Simulation summary

Calculations on Ga on Al's site in amorphous Al2O3 with HSE (remark: this method failed its lab check; a learned potential made the glass; often metastable) yield a standard deviation over sites of the transition level above valence band (0/-1) of 0.36 eV.

With r²SCAN, we obtain for Ba4PdAu2 [C2/m, monoclinic] a volume of 40.9 Å³ per atom.

With r2SCAN+rVV10, we obtain for PuBr2Cl6 [C2/c, monoclinic] a magnetisation of 0.17 T.

With r2SCAN+U+rVV10, we obtain for RbTl2MoCl8 [P2/m] a volume of 28.1 Å³ per atom.